Calculated properties

V₅MoFe₄ (#123)
functional: DFT-r2SCAN
nearest neighbours (V–Fe): 2.56 Å
nearest neighbours (V–Mo): 2.60 Å